[HSE06] zinc-blende AlAs (F-43m), O on As's site next to O on As's site: E_bind for (O_As–O_As)•• formed from O_As• + O_As• (positive means attraction) = 0.06 eV
[r2SCAN] hcp Al, -0.8% uniaxial strain along [0001]: cell length a = 2.829 Å, cell parameter along the c axis = 4.602 Å, crystal density = 2.809 g/cm³, average nearest-neighbor distance = 2.822 Å, minimum distance from Al to its nearest neighbors = 2.822 Å, maximum first-shell bond length around aluminum = 2.829 Å; vs measured: unstrained Al (cubic, Fm-3m): density = 2.7 g/cm³ (293 K)
[r2SCAN] CaTi3Bi4 (Fmmm): first-neighbor distance r(Ti–Bi) = 2.89 Å, first-neighbor distance r(Ca–Bi) = 3.21 Å
[r2SCAN] HfPt5 intermetallic (Cmmm): volume-specific absorption cross-section σ_abs/V of a small sphere in H₂O (400–700 nm) = 12 μm²/μm³, volume-specific absorption cross-section σ_abs/V of a small sphere in H₂O (700–1350 nm) = 5.2 μm²/μm³
[r2SCAN] niobium palladium silicide Nb2PdSi2 (Immm), -0.75% uniaxial strain along [100]: average DOS within approximately ±0.2 eV of the Fermi level = 0.310 states/eV per atom, strain energy per atom = 0.641 meV/atom, uniaxial normal stress (compression negative) = -1.734 GPa
[HSE06] Ga3NP2 (Imm2), neutral gallium-site vacancy (V_Ga) (next to 2 N and 2 P), 30-atom cell, from the pure elements (remark: doubtful: it includes the strain energy of another functional's geometry): E_f = 4.29 eV
[r2SCAN] vanadium nitride V8N (P42/mnm), interchange of one N atom and one V atom, charge: 0 (remark: ends as another defect, in which an exchanged atom lies far from the site that it was given): antisite pair formation energy (nearby sites) = 6.32 eV
[r²SCAN with HSE06 band edges] VCoSi/SiGe (110) metal-semiconductor junction (remark: this method failed its lab check): φ_Bn = 0.63 eV, φ_Bp = 0.40 eV
[r2SCAN] wurtzite GaN (P63mc), C on Ga's site next to a vacancy of N (remark: C_Ga–v_N can rearrange into a lower defect): (2+/4+) charge transition level above the VBM = -0.12 eV, (+/2+) charge transition level above the VBM = 1.70 eV, (0/+) charge transition level above the VBM = 2.57 eV
[r2SCAN] lanthanum scandium aluminum oxide La7ScAl8O24 (Pm-3m): ΔE_f = -3.55 eV/atom
[r²SCAN+U] MnIn2TeO8 (Cmmm): elastic shear modulus = 81.7 GPa, Young's modulus of elasticity = 213 GPa, Poisson's ratio ν = 0.30, crystal density = 6.37 g/cm³, B = 169 GPa, A^U = 2.7
[r2SCAN] Rb3PoF (Pm-3m): harmonic mean of the directional hole effective masses = 0.601 mₑ, G_H = 12.49 GPa, Hill-averaged Young's modulus = 30.82 GPa, elastic constant C11 = 38.38 GPa, elastic constant C12 = 9.74 GPa
[r²SCAN+rVV10] BaSb2F8 (C2/m): mean Bader charge on barium atoms = 1.78 e, mean Bader charge on antimony atoms = 2.24 e, mean Bader charge on fluorine atoms = -0.78 e
[r²SCAN+U] Mn6Ti5Ge7O30 (P-1): crystal density = 4.79 g/cm³, E_compound − E_competing phases = 27 meV/atom
[r2SCAN] BaIr2Si2 (I4/mmm): ε_2 at 0.5 eV excluding the intraband (Drude) term = 15, ε_2 at 0.75 eV excluding the intraband (Drude) term = 16, ε_2 at 1 eV excluding the intraband (Drude) term = 15, ε_2 at 1.25 eV excluding the intraband (Drude) term = 17, ε_2 at 1.5 eV excluding the intraband (Drude) term = 20, ε_2 at 2 eV excluding the intraband (Drude) term = 12
[MACE-MPA-0 (machine-learned potential)] ZnYSn2 intermetallic (P4/mmm): min. optical phonon freq. at Γ (imag. as negative) = 71.14 cm⁻¹